formula & symmetry & method & result \\
\hline
Th2NiB10 & Pbam & r²SCAN & unscreened Drude ħω_p 4.10 eV; unscreened plasma energy (minimum over polarisation directions) 3.56 eV; lowest bulk plasmon energy 18.08 eV; plasmonic quality factor −ε_1/ε_2 at 633 nm 0.16; solar absorptance of an opaque sample 50 %; visible light transmittance of a 10 nm film 47 % \\
V2WCr & P4/mmm, tetragonal & r²SCAN & unscreened Drude ħω_p 5.67 eV; unscreened plasma energy (minimum over polarisation directions) 4.24 eV; lowest bulk plasmon energy 11.83 eV; solar absorptance of an opaque sample 38 %; visible light transmittance of a 10 nm film 13 %; spectral extent of optical hyperbolicity 0.00 eV \\
Pd3Sb2S2 & I213 & r²SCAN & unscreened Drude ħω_p 3.28 eV; lowest bulk plasmon energy 18.94 eV; plasmonic quality factor −ε_1/ε_2 at 633 nm 0.14; solar absorptance of an opaque sample 41 %; visible light transmittance of a 10 nm film 28 %; absorptive part ε_2 of the interband dielectric function averaged from 800 to 2500 nm 44 \\
Pd2PtAg & Cmmm, orthorhombic & r²SCAN & unscreened Drude ħω_p 6.40 eV; unscreened plasma energy (minimum over polarisation directions) 5.80 eV; plasmonic quality factor −ε_1/ε_2 at 633 nm 0.87; solar absorptance of an opaque sample 26 %; visible light transmittance of a 10 nm film 28 %; absorptive part ε_2 of the interband dielectric function averaged from 800 to 2500 nm 39 \\
Sc2MgHf & R-3m, rhombohedral & r²SCAN & unscreened Drude ħω_p 2.23 eV; unscreened plasma energy (minimum over polarisation directions) 0.61 eV; lowest bulk plasmon energy 13.50 eV; plasmonic quality factor −ε_1/ε_2 at 633 nm 0.26; solar absorptance of an opaque sample 39 %; visible light transmittance of a 10 nm film 26 % \\
MgPtCuAl & F-43m, cubic & r²SCAN & unscreened Drude ħω_p 8.07 eV; lowest bulk plasmon energy 16.34 eV; plasmonic quality factor −ε_1/ε_2 at 633 nm 1.8; solar absorptance of an opaque sample 25 %; visible light transmittance of a 10 nm film 52 %; absorptive part ε_2 of the interband dielectric function averaged from 800 to 2500 nm 20 \\
Ca2RuPtSn4 & Amm2, orthorhombic & r²SCAN & unscreened Drude ħω_p 3.68 eV; unscreened plasma energy (minimum over polarisation directions) 3.15 eV; lowest bulk plasmon energy 14.57 eV; solar absorptance of an opaque sample 46 %; visible light transmittance of a 10 nm film 26 %; spectral extent of optical hyperbolicity 0.00 eV \\
Mg4CuAg2 & R-3m & r²SCAN & unscreened Drude ħω_p 6.29 eV; unscreened plasma energy (minimum over polarisation directions) 5.31 eV; lowest bulk plasmon energy 9.62 eV; plasmonic quality factor −ε_1/ε_2 at 633 nm 1.2; solar absorptance of an opaque sample 21 %; visible light transmittance of a 10 nm film 29 % \\
LaSeS & I4/mmm, tetragonal & r²SCAN & unscreened Drude ħω_p 5.05 eV; unscreened plasma energy (minimum over polarisation directions) 0.58 eV; lowest bulk plasmon energy 10.79 eV; solar absorptance of an opaque sample 49 %; spectral extent of optical hyperbolicity 1.81 eV \\
Nd2NiB10 & Pbam, orthorhombic & r²SCAN & unscreened Drude ħω_p 3.15 eV; unscreened plasma energy (minimum over polarisation directions) 2.64 eV; lowest bulk plasmon energy 18.95 eV; solar absorptance of an opaque sample 54 %; visible light transmittance of a 10 nm film 35 %; spectral extent of optical hyperbolicity 0.00 eV \\
TiVGa & P4/nmm & r²SCAN & unscreened Drude ħω_p 3.55 eV; unscreened plasma energy (minimum over polarisation directions) 1.99 eV; lowest bulk plasmon energy 18.14 eV; solar absorptance of an opaque sample 44 %; visible light transmittance of a 10 nm film 19 %; spectral extent of optical hyperbolicity 0.01 eV \\
Ti2Cr3Co & R-3m, rhombohedral & r²SCAN & unscreened Drude ħω_p 3.62 eV; lowest bulk plasmon energy 10.79 eV; solar absorptance of an opaque sample 38 %; visible light transmittance of a 10 nm film 14 %; absorptive part ε_2 of the interband dielectric function averaged from 800 to 2500 nm 45 \\
Pd3BiTe & P2/m, monoclinic & r²SCAN & unscreened Drude ħω_p 4.05 eV; unscreened plasma energy (minimum over polarisation directions) 3.55 eV; lowest bulk plasmon energy 13.04 eV; plasmonic quality factor −ε_1/ε_2 at 633 nm 0.24; solar absorptance of an opaque sample 39 %; visible light transmittance of a 10 nm film 31 % \\
La3Ni4Ga7 & C2/m & r²SCAN & unscreened Drude ħω_p 3.07 eV; unscreened plasma energy (minimum over polarisation directions) 2.30 eV; lowest bulk plasmon energy 13.69 eV; plasmonic quality factor −ε_1/ε_2 at 633 nm 0.29; solar absorptance of an opaque sample 38 %; visible light transmittance of a 10 nm film 24 % \\
W7Co6 & R-3m, rhombohedral & r²SCAN & unscreened Drude ħω_p 2.54 eV; unscreened plasma energy (minimum over polarisation directions) 2.09 eV; lowest bulk plasmon energy 22.90 eV; plasmonic quality factor −ε_1/ε_2 at 633 nm 0.02; solar absorptance of an opaque sample 36 %; visible light transmittance of a 10 nm film 15 % \\
Nb5ZnB2 & I4/mcm & r²SCAN & unscreened Drude ħω_p 3.11 eV; unscreened plasma energy (minimum over polarisation directions) 3.05 eV; lowest bulk plasmon energy 20.74 eV; solar absorptance of an opaque sample 42 %; visible light transmittance of a 10 nm film 21 %; spectral extent of optical hyperbolicity 0.00 eV \\
Er2Au & Pnma & r²SCAN & unscreened Drude ħω_p 2.47 eV; unscreened plasma energy (minimum over polarisation directions) 2.26 eV; lowest bulk plasmon energy 13.67 eV; plasmonic quality factor −ε_1/ε_2 at 633 nm 0.03; solar absorptance of an opaque sample 47 %; visible light transmittance of a 10 nm film 28 % \\
VMo4 & R-3m, rhombohedral & r²SCAN & unscreened Drude ħω_p 7.15 eV; unscreened plasma energy (minimum over polarisation directions) 7.07 eV; lowest bulk plasmon energy 11.12 eV; plasmonic quality factor −ε_1/ε_2 at 633 nm 0.02; solar absorptance of an opaque sample 34 %; visible light transmittance of a 10 nm film 14 % \\
La2Zn3Ge4 & Cmce, orthorhombic & r²SCAN & unscreened Drude ħω_p 3.91 eV; unscreened plasma energy (minimum over polarisation directions) 2.51 eV; lowest bulk plasmon energy 14.23 eV; plasmonic quality factor −ε_1/ε_2 at 633 nm 0.04; solar absorptance of an opaque sample 39 %; visible light transmittance of a 10 nm film 18 % \\
HfRuGa & P-62m, hexagonal & r²SCAN & unscreened Drude ħω_p 2.28 eV; unscreened plasma energy (minimum over polarisation directions) 1.57 eV; lowest bulk plasmon energy 20.18 eV; solar absorptance of an opaque sample 48 %; visible light transmittance of a 10 nm film 21 %; spectral extent of optical hyperbolicity 0.06 eV \\
Y5PdIn2 & Pbam, orthorhombic & r²SCAN & unscreened Drude ħω_p 1.86 eV; unscreened plasma energy (minimum over polarisation directions) 1.55 eV; lowest bulk plasmon energy 12.24 eV; plasmonic quality factor −ε_1/ε_2 at 633 nm 0.34; solar absorptance of an opaque sample 45 %; visible light transmittance of a 10 nm film 38 % \\
Pt2InSn & Pmmn & r²SCAN & unscreened Drude ħω_p 7.12 eV; unscreened plasma energy (minimum over polarisation directions) 5.64 eV; lowest bulk plasmon energy 13.16 eV; plasmonic quality factor −ε_1/ε_2 at 633 nm 0.93; solar absorptance of an opaque sample 34 % \\
CaY2Ni4Ga2 & C2/m, monoclinic & r²SCAN & unscreened Drude ħω_p 3.40 eV; unscreened plasma energy (minimum over polarisation directions) 2.39 eV; lowest bulk plasmon energy 13.40 eV; plasmonic quality factor −ε_1/ε_2 at 633 nm 0.22; solar absorptance of an opaque sample 40 %; visible light transmittance of a 10 nm film 31 % \\
Zr2ZnAl2 & C2/m, monoclinic & r²SCAN & unscreened Drude ħω_p 2.74 eV; unscreened plasma energy (minimum over polarisation directions) 2.25 eV; lowest bulk plasmon energy 15.52 eV; solar absorptance of an opaque sample 47 %; visible light transmittance of a 10 nm film 29 %; spectral extent of optical hyperbolicity 0.00 eV \\
Pd8AgSi2 & Immm, orthorhombic & r²SCAN & unscreened Drude ħω_p 4.34 eV; plasmonic quality factor −ε_1/ε_2 at 633 nm 0.49; solar absorptance of an opaque sample 34 %; visible light transmittance of a 10 nm film 25 %; spectral extent of optical hyperbolicity 0.00 eV; absorptive part ε_2 of the interband dielectric function averaged from 800 to 2500 nm 46 \\
HfGa2Al6 & C2/m & r²SCAN & unscreened Drude ħω_p 5.78 eV; unscreened plasma energy (minimum over polarisation directions) 4.85 eV; lowest bulk plasmon energy 15.70 eV; plasmonic quality factor −ε_1/ε_2 at 633 nm 0.32; solar absorptance of an opaque sample 26 %; visible light transmittance of a 10 nm film 8 % \\
Ba2Pt4InAs3 & P-4m2, tetragonal & r²SCAN & unscreened Drude ħω_p 3.76 eV; unscreened plasma energy (minimum over polarisation directions) 2.21 eV; lowest bulk plasmon energy 12.51 eV; plasmonic quality factor −ε_1/ε_2 at 633 nm 0.22; solar absorptance of an opaque sample 45 %; visible light transmittance of a 10 nm film 36 % \\
Sc4NiAl3 & P4/mmm, tetragonal & r²SCAN & unscreened Drude ħω_p 3.45 eV; unscreened plasma energy (minimum over polarisation directions) 3.02 eV; lowest bulk plasmon energy 14.41 eV; plasmonic quality factor −ε_1/ε_2 at 633 nm 0.02; solar absorptance of an opaque sample 45 %; visible light transmittance of a 10 nm film 23 % \\
Mg2Ag3Zn2 & C2/m & r²SCAN & unscreened Drude ħω_p 7.30 eV; unscreened plasma energy (minimum over polarisation directions) 6.38 eV; lowest bulk plasmon energy 10.16 eV; plasmonic quality factor −ε_1/ε_2 at 633 nm 0.53; solar absorptance of an opaque sample 23 %; visible light transmittance of a 10 nm film 20 % \\
Ir2AgZn9 & P4/mmm, tetragonal & r²SCAN & unscreened Drude ħω_p 5.80 eV; unscreened plasma energy (minimum over polarisation directions) 4.24 eV; lowest bulk plasmon energy 14.60 eV; plasmonic quality factor −ε_1/ε_2 at 633 nm 0.77; solar absorptance of an opaque sample 30 %; visible light transmittance of a 10 nm film 30 % \\
La6As5S & C2/m & r2SCAN+rVV10 & unscreened Drude ħω_p 2.85 eV; unscreened plasma energy (minimum over polarisation directions) 2.79 eV; lowest bulk plasmon energy 0.88 eV; width of the transparent window on the high-energy side of the plasmon 0.42 eV; solar absorptance of an opaque sample 67 %; visible light transmittance of a 10 nm film 48 % \\
Ti6GaAs2 & P-62m, hexagonal & r²SCAN & unscreened Drude ħω_p 2.15 eV; unscreened plasma energy (minimum over polarisation directions) 1.55 eV; lowest bulk plasmon energy 18.45 eV; plasmonic quality factor −ε_1/ε_2 at 633 nm 0.40; solar absorptance of an opaque sample 44 %; visible light transmittance of a 10 nm film 33 % \\